A (10-10) slab of SnCdEu (P6_3mc) (film 12.7 angstroms in thickness) was studied in DFT-PBEsol, where its surface energy equals 1.11 J/m2.
A (2 1 -1) slab of Ti5Cu2O12 (P2/c) was studied in r2SCAN+U+rVV10, where its surface energy equals 0.76 J/m2.
Within DFT-r2SCAN, the (100) surface of Ti7PtAl24 (P4/mmm) is found to have a surface energy of 1.80 J/m2.
A (10-12) slab of ScY2N3 (P-3m1) was studied in DFT-r2SCAN, where its surface energy equals 1.13 J/m2.
Within DFT-r2SCAN, a (1 0 2) slab of BiLuS3 (Pnma) is found to have a surface energy of 0.61 J/m2.
A (0 0 1) slab of Ni3Ge (Pmmn) (film 8.6 angstroms in thickness) was studied in DFT-PBEsol, where its surface energy equals 1.74 J/m2.
A (1 1 1) slab of Nb3K2Br9 (C2/m) was studied in r2SCAN+rVV10, where its surface energy equals 0.24 J/m2.
A (10-17) slab of MgGe4Te5 (R-3m) was studied in r2SCAN+rVV10 (remark: perhaps lowered by a distortion), where its surface energy equals 0.39 J/m2.
A (1 0 2) slab of CoLa2Sb4 (P-4m2) was studied in DFT-r2SCAN, where its surface energy equals 0.79 J/m2.
Within DFT-r2SCAN, a (1 0 3) slab of chalcopyrite MgSiP2 is found to have a surface energy of 1.03 J/m2.
The (001) surface of ReBe16Sn15As32 (P-4) was studied in DFT-r2SCAN, where its surface energy equals 0.90 J/m2.
The (10-3) surface of CeYb3S6 (P21/m) (ending in S over 2 S) was studied in r2SCAN+rVV10, where its surface energy equals 0.77 J/m2.
A (10-11) slab of Ag2SrTe2 (P-3m1) (top layer Ag, then Te) was studied in r2SCAN+rVV10, where its surface energy equals 0.34 J/m2.
Within DFT-r2SCAN, the (110) surface of In2TeS4 (I4/m) is found to have a surface energy of 0.25 J/m2.
Within DFT-r2SCAN, a (0001) slab of MoWV (P3m1) is found to have a surface energy of 3.50 J/m2.
A (1 0 1) slab of Pd9La8Se12 (I-42d) was studied in DFT-r2SCAN (remark: may be polar), where its surface energy equals 0.68 J/m2.
Within r2SCAN+U+rVV10, a (1 0 3) slab of CuN2O6 (P4_12_12) (remark: perhaps lowered by a distortion) is found to have a surface energy of 0.04 J/m2.
A (0 1 0) slab of NiCuO2 (Cmme) was studied in r2SCAN+U (remark: may be polar), where its surface energy equals 1.18 J/m2.
Within DFT-r2SCAN, a (1 1 1) slab of Au5Cu2Ni (P4/mmm) (non-spin-polarized) is found to have a surface energy of 1.23 J/m2.
Within r2SCAN+rVV10, a (10-11) slab of Mg2BaP2 (P-3m1) is found to have a surface energy of 0.64 J/m2.
The (10-1) surface of YTa3N6 (P21/m) was studied in DFT-r2SCAN (remark: may be polar), where its surface energy equals 1.33 J/m2.
A (10-10) slab of CsC8 (P6/mmm) (film 12.9 angstroms in thickness) was studied in PET-OMat-S (machine-learned potential), where its surface energy equals 2.35 J/m2.
Within r2SCAN+rVV10, a (10-11) slab of Hf4AlN3 (P6_3/mmc) is found to have a surface energy of 2.43 J/m2.
Within DFT-r2SCAN, a (0 0 1) slab of monazite-type LaAsO4 is found to have a surface energy of 0.65 J/m2.
Within PET-OMAD-S (machine-learned potential), a (0 0 1) slab of Ag2Pd (I4/mmm) (film 17.8 angstroms in thickness) is found to have a surface energy of 1.14 J/m2.
A (0 2 1) slab of TiPr2N3 (C2/c) was studied in DFT-r2SCAN, where its surface energy equals 1.26 J/m2.
A (1 1 0) slab of CoRh (P4/mmm) (film 9.2 angstroms in thickness) was studied in PBEsol+SOC (remark: doubtful: it includes the strain energy of another functional's geometry), where its surface energy equals 2.68 J/m2.
Within DFT-r2SCAN, a (1 0 0) slab of Pt2SrGe2 (P4/nmm) (top layer Pt2SrGe2, then Pt2SrGe2) is found to have a surface energy of 0.90 J/m2.
The (010) surface of BaAg9 (C2/m) was studied in DFT-PBEsol, where its surface energy equals 0.83 J/m2.
A (0 0 1) slab of MgSb4O11 (C2) was studied in DFT-r2SCAN, where its surface energy equals 1.67 J/m2.
Within r2SCAN+U, the (103) surface of CsBa2Cr2F11 (I4/mmm) (ending in half a plane of F over 2 F) is found to have a surface energy of 0.42 J/m2.
Within DFT-r2SCAN, a (0 0 1) slab of SrBi6O20P4 (P-1) (top layer Bi, then O) is found to have a surface energy of 0.58 J/m2.